{"formula": "Ti₆ZnBi₂", "sg": "P6̄2m", "xc": "DFT (r2SCAN)", "total magnetic moment [μB/formula unit]": 0.00}
{"formula": "HgMnTe₂", "sg": "P4̄m2", "xc": "DFT-PBE", "magnetic moment per formula unit [μB]": 0.00}
{"formula": "Nb2WRe5N12", "sg": "Cm", "xc": "DFT (r2SCAN)", "total spin moment [μB/formula unit]": 0.00}
{"formula": "MnNi₂Zn", "sg": "Pmmm", "xc": "optB88-vdW", "remark": "doubtful: it relaxed to a cell whose proportions differ from the given one's by over 8%; another spin order may be lower", "net moment per formula unit [μB]": 4.36}